Computed values

Crystal & Space group & System & Functional & Remark & Result & expt. \\
\hline
SiSe$_2$ (silicon(IV) selenide) & P2$_1$/c & native Se interstitial (Se$_{i}$) & r2SCAN+rVV10 with HSE06 band edges & further charges may be stable & number of unpaired spins in charge state +1 1; number of unpaired spins in charge state 0 0.00; number of unpaired spins in charge state -2 0.00 & - \\
K2AsHF6 & P1 & neutral K vacancy (6-fold site), 30-atom cell & DD-r2SCANH & doubtful & calculated width of the largest electronic gap close to E$_F$ 6.315 eV & - \\
intermetallic Ni$_5$Sn & C2/m & - & r²SCAN & - & bulk modulus B$_0$ 188 GPa & - \\
intermetallic Zr$_3$MoMn$_8$ & P1 & - & r²SCAN & - & density of states at the Fermi level 0.87 per eV per atom & - \\
YV$_{0.5}$Cr$_{0.5}$O$_3$ & Pnma & substitutionally disordered alloy & r2SCAN+U & - & average sphere-integrated spin moment magnitude per Cr atom 2.38 Bohr magnetons; average sphere-integrated spin moment magnitude per V atom 1.47 Bohr magnetons & - \\
Ni9Ge2S2 & I-4m2 & - & r²SCAN & - & ε$_2$^inter(0.5 eV) 65; ε$_2$^inter(0.75 eV) 52; ε$_2$^inter(1 eV) 53; ε$_2$^inter(1.25 eV) 49; ε$_2$^inter(1.5 eV) 38; ε$_2$^inter(2 eV) 21 & - \\
Ca2ZnP2 & P21/c & - & r²SCAN & - & shortest Zn–P distance 2.39 angstrom; shortest Ca–P distance 2.88 angstrom & - \\
CdIn$_2$SiN$_4$ & I-42m & - & LDA & - & volume 13.3 Å³/atom & - \\
barium bismuth oxide Ba$_3$BiO$_6$ & R-3 & - & r²SCAN & - & electron occupation of the 5p subshell per barium atom 5.9; mean energy of the filled barium 5p states measured from the Fermi level -10.44 eV; electron occupation of the 6s subshell per bismuth atom 0.9; mean energy of the filled bismuth 6s states measured from the Fermi level -7.70 eV; electron occupation of the 6p subshell per bismuth atom 1.1; mean energy of the filled bismuth 6p states measured from the Fermi level -3.12 eV & - \\
C$_6$H$_{12}$N$_2$O$_8$ & P2$_1$/c & - & r2SCAN+rVV10 & - & shortest H–N distance 1.03 angstrom; shortest C–H distance 1.09 angstrom; shortest H–O distance 1.09 angstrom; shortest C–O distance 1.23 angstrom & - \\
MnGaCr4S8 & F-43m & - & r2SCAN + spin-orbit coupling & - & spin contribution to the magnetization 0.34 T & - \\
TiSnF6 & C2/c & - & r²SCAN & - & second-order elastic constant C$_{44}$ 20.9 GPa; second-order elastic constant C$_{55}$ 31.6 GPa; second-order elastic constant C$_{66}$ 16.1 GPa; second-order elastic constant C$_{15}$ -5.3 GPa; second-order elastic constant C$_{25}$ 14.7 GPa; second-order elastic constant C$_{35}$ 10.7 GPa & - \\
LiPuO2(PO4) & P-1 & - & r2SCAN+U & - & ΔE$_{hull}$ 17 meV/atom; mass density 5.29 g/cm3 & - \\
niobium rhodium germanide NbRhGe & F-43m & - & PET-OMAD-S (machine-learned potential) & - & lowest ω$_{opt}$(Γ) (< 0 if imaginary) 205.8 cm^-1; κ$_l$,avg (300 K) 32.35 W/m-K; average lattice thermal conductivity of the isotopically pure crystal at 300 K 34.49 W/m-K & - \\
indium gallium arsenide InGa$_2$As$_3$ & Cc & - & r2SCAN + spin-orbit coupling & The undoped crystal's own electrons and holes change the coefficient by 10 μV/K or more up to 10¹⁸ per cm³ at 900 K, and the second set's often at heavier doping and lower temperature too. Those values hang on the gap, and on giving electrons and holes the same relaxation time. r2SCAN usually makes a gap too narrow. HSE06 gives these bands a gap of 0.91 eV & S (undoped, τ ∝ 1/DOS, 300 K) -914 μV/K; S (undoped, τ ∝ 1/DOS, 600 K) -437 μV/K; S (undoped, τ ∝ 1/DOS, 900 K) -278 μV/K & - \\
Hf6TaN8 & Fm-3m & - & r2SCAN with the coupling to phonons & - & r2SCAN Sommerfeld coefficient 17.69 mJ/(mol K²) & - \\
lithium copper gallium telluride LiCuGa$_2$Te$_4$ & I-4 & temperature: 300 & HSE & - & κ$_L$,c (300 K, BTE, HSE06) 7.69 W/m-K & - \\
KAc$_2$(IO$_6$)(O$_2$) & P2/m & - & r²SCAN & - & effective mass of holes at 6° to the a-axis 1.6 m0; m* of holes at 6° from the normal to (001) 6.3 m0; effective mass of holes in the b direction 10 m0 & - \\
lanthanum tin nitride La$_3$SnN$_2$ & Pmmn & - & r2SCAN+rVV10 & - & calculated VBM–CBM gap 0.00 eV & - \\
C$_3$H$_4$N$_4$ & P2$_1$/c & - & r2SCAN+rVV10 shifted to the HSE06 gap & - & direct optical absorption onset E$_{onset}$ at 1 μm⁻¹ 3.64 eV; calculated absorption edge offset above E$_g$ 0.11 eV; direct optical absorption onset E$_{onset}$ at 10 μm⁻¹ 3.99 eV; absorption coefficient at 589 nm from direct transitions 0.00 per μm; photovoltaic efficiency limit of a 0.5 μm film from direct optical transitions 0.8 % & - \\
marcasite-type osmium diphosphide & - & - & r²SCAN & - & ΔH$_f$ -0.61 eV atom⁻¹ & formation enthalpy -31.5 kcal/mol (298 K) \\
magnesium zinc tin oxide Mg$_2$ZnSnO$_4$ & C2/m & - & GGA-PBEsol & doubtful: it relaxed to a cell whose proportions differ from the given one's by over 8% & electron band mass 0.60 m0 & - \\
intermetallic Mg$_3$ZrTi$_2$Pd$_6$ & Immm & - & vdW-DF2 & - & volume 17.6 Å³/atom & - \\
EuRhAl4Si2 & P4/mmm & Pd substituting for Rh, 1 in 4 & r²SCAN & - & substitution energy 0.69 eV & - \\
intermetallic YZnGa$_2$Al$_4$ & P4/mmm & - & GGA-PBEsol & - & mass density 4.554 g/cm3; average nearest-neighbour interatomic distance 2.615 angstrom; a 4.076 angstrom; unit cell dimension c 8.817 angstrom; mean bond length between the Zn site and its 8 nearest neighbours 2.572 angstrom & - \\
film of tetragonal Ba$_2$HfS$_4$(110) on rhombohedral YOF(01-12) & - & - & r2SCAN+rVV10 & - & work of separation 0.93 J/m^2; minimum atom–atom distance between film and substrate 1.91 angstrom; interface dipole Δ 1.73 eV & - \\
Sr$_6$GeO$_8$ & Fm-3m & holes in the valence band & HSE06 + spin-orbit coupling & - & peak τ-scaled power factor σS²/τ at 300 K 31 ×10¹⁰ W/(m K² s); peak τ-scaled power factor σS²/τ at 600 K 46 ×10¹⁰ W/(m K² s); peak τ-scaled power factor σS²/τ at 900 K 49 ×10¹⁰ W/(m K² s) & - \\
ZnInON & Pmc2$_1$ & - & r²SCAN & - & average high-frequency dielectric constant ε$_∞$ 6.95 & - \\
cobalt nickel palladium nitride CoNi$_2$PdN & P4/mmm & - & r²SCAN & - & partial DOS of Co 3d states at E$_F$ per eV and Co atom 1.13; partial DOS of Ni 3d states at E$_F$ per eV and Ni atom 1.01; partial DOS of Pd 4d states at E$_F$ per eV and Pd atom 0.54; partial DOS of N 2p states at E$_F$ per eV and N atom 0.21 & - \\
NbAu & Cmme & Mo substituting for Nb, 1 in 16 & r²SCAN & - & mean density of states in a window of roughly ±0.4 eV centred on E$_F$ 0.607 states/eV per atom & - \\
Mg2CdO3 & P-3m1 & Cl on O's site, site 2d at 1/3 2/3 0.81 & HSE & further charges may be stable & (+/0) thermodynamic transition level above the valence band edge 3.62 eV; (+/0) thermodynamic transition level below the conduction band edge 0.03 eV & - \\
Janus SnSeS & P3m1 & F incorporated on the S sublattice (FS), optimal growth conditions for forming the defect & r2SCAN+rVV10 with HSE06 band edges & further charges may be stable & defect formation energy at mid-gap 0.44 eV & - \\